- NbMnP [Pnma]: r²SCAN mean Bader basin volume V_Bader of Nb 13.5 Å^3, mean Bader basin volume V_Bader of Mn 10.7 Å^3, mean Bader basin volume V_Bader of P 16.2 Å^3